Computed values

Task: estimate the r²SCAN0 result for Ti5Sr2Ba3O15 (C2/m, No. 12).
Answer: unit-cell parameter a 16.675 Å, length of lattice vector b 5.563 Å, unit cell dimension c 6.814 Å and β 105.80 deg